1. Mg6AgGa [I4/mmm]: PBEsol near-Fermi-level density of states (DOS, window half-width ≈ 0.2 eV) 0.346 states/eV per atom, GH 20.58 GPa, Young's modulus (Voigt–Reuss–Hill average) 53.59 GPa, c11 75.08 GPa, c12 20.95 GPa, c13 39.16 GPa
2. Ti2MoNi [P4/mmm]: rev-vdW-DF2 near-Fermi-level density of states (DOS, window half-width ≈ 0.2 eV) 0.938 states/eV per atom